Formula, Symmetry, Case, Theory, Result
La3Ir0.25Ta0.75O7, Cmcm, disordered solid solution, r²SCAN, mean nearest neighbour distances (Ir–O) 1.98 Å; mean nearest neighbour distances (Ta–O) 2.00 Å
Hf0.375Zr0.625O2, Pbca, disordered solid solution, r²SCAN, mean nearest neighbour distances (Hf–O) 2.15 Å; mean nearest neighbour distances (Zr–O) 2.16 Å